| formula | symmetry | case | theory | remark | result |
|---|---|---|---|---|---|
| PtRb$_{2}$As | Cmcm, orthorhombic | - | hybrid DFT (HSE06) | - | calculated energy gap 0.0 eV |
| ordered In$_{0.75}$Al$_{0.25}$Sb$_{0.25}$P$_{0.5}$As$_{0.25}$ | Ima2, orthorhombic | biaxially strained by +1% in the (001) plane | CHGNet 0.3.0 (machine-learned potential) | - | atomic volume 27 Å3/atom |
| VHfSi | P4/nmm, tetragonal | - | DFT (r2SCAN) | - | electron-phonon coupling parameter λ$_{ep}$ 0.19; Σλ_ν/λ for the three lowest phonon branches (ν = 1–3) 20 %; superconducting transition temperature 0.00 K; anisotropic superconducting transition temperature 0.00 K; electronic specific heat coefficient γ including electron-phonon enhancement 3.1 mJ/(K² mol of formula units); Fermi-level density of states g(E$_{F}$) summed over spin 0.37 per eV per atom |
| Ba$_{2}$SiSe$_{2}$S$_{2}$ | P2$_{1}$/m, monoclinic | - | r2SCAN+rVV10 | - | C$_{44}$ 21.3 GPa; C$_{55}$ 23.5 GPa; C$_{66}$ 15.3 GPa; C$_{15}$ -15.3 GPa; C$_{25}$ 0.4 GPa; C$_{35}$ 1.9 GPa |
| ordered Ga$_{0.25}$Al$_{0.75}$N | Cm, monoclinic | N self-interstitial ($\mathrm{N_{i}}$) | hybrid DFT (HSE06) | - | (2+/+) CTL above the VBM 0.60 eV; (2+/+) CTL below the CBM 4.29 eV; (+/0) CTL above the VBM 2.14 eV; (+/0) CTL below the CBM 2.75 eV; (0/-) CTL above the VBM 2.35 eV; (0/-) CTL below the CBM 2.54 eV |
| RhZr$_{3}$Sc$_{3}$Te$_{2}$ | P-62m, hexagonal | - | DFT (r2SCAN) | - | Sc 3d orbital occupancy per atom 1.9; Sc 3d-band center vs. E$_{F}$ (occupied states) -1.75 eV; Zr 4d orbital occupancy per atom 3.3; Zr 4d-band center vs. E$_{F}$ (occupied states) -1.87 eV; Rh 4d orbital occupancy per atom 8.4; Rh 4d-band center vs. E$_{F}$ (occupied states) -3.02 eV |
| ordered ZnGeAs$_{0.5}$P$_{1.5}$ | C2, monoclinic | P monovacancy ($\mathrm{V_{P}}$), at (0, 0.76, 0.5) on the 2b Wyckoff position | hybrid DFT (HSE06) | - | (+/0) CTL above the VBM 0.46 eV; (+/0) CTL below the CBM 1.34 eV; (0/-) CTL above the VBM 0.71 eV; (0/-) CTL below the CBM 1.09 eV |
| Al$_{6}$N$_{4}$PAs | P3m1, trigonal | at the lattice parameters of Ga$_{6}$N$_{4}$PAs | DFT (r2SCAN) | - | bulk elastic modulus 106 GPa |
| In$_{4}$Bi$_{2}$S$_{9}$ | P-3c1, trigonal | interstitial H atom ($\mathrm{H_{i}}$) | hybrid DFT (HSE06) | - | (+/-) CTL above the VBM 1.63 eV; (+/-) CTL below the CBM 0.32 eV |
| cubic rubidium nickel fluoride | Pm-3m, cubic | - | r2SCAN+U | - | C$_{11}$ 152 GPa; C$_{12}$ 51.1 GPa; C$_{44}$ 45.5 GPa |
| β-magnesium silver antimonide | - | - | DFT (r2SCAN) | - | bulk elastic modulus 62 GPa |
| LaAuSn | F-43m | at 600 K | DFT (r2SCAN) | - | percentage ratio of third-order to harmonic forces under classical thermal sampling 23; percentage of the inverse lifetime of heat-carrying phonons due to four-phonon collisions 23; 100 × κ$_{C}$/(κ$_{P}$ + κ$_{C}$) 6 |
| BiInSc$_{4}$O | Cmcm, orthorhombic | - | DFT (r2SCAN) | - | abs(C$_{Q}$) for Bi 47.0 MHz; highest zero-field quadrupole resonance frequency of the Bi nuclei 7.81 MHz; V$_{zz}$(O) 2.99 ×10²¹ V/m²; EFG asymmetry (O) 0.00; abs(C$_{Q}$) for O 1.85 MHz; highest zero-field quadrupole resonance frequency of the O nuclei 0.556 MHz |
| DyPr$_{3}$Cs$_{4}$S$_{8}$ | R-3m, rhombohedral | - | r2SCAN+rVV10 | - | formation energy relative to the convex hull 8 meV/atom; density 4.64 g/cc |
| CuZr$_{6}$Te$_{2}$ | P-62m, hexagonal | (10-10)-oriented surface, 6.6 Å slab | r2SCAN+SOC | doubtful: it includes the strain energy of another functional's geometry | E$_{surf}$ 1.3 J m-2 |
| nickel orthotitanate | Fd-3m, cubic | - | hybrid DFT (HSE06) | - | maximum magnitude of the atomic-sphere moment μ(Ni) 1.71 μB; maximum magnitude of the atomic-sphere moment μ(O) 0.10 μB |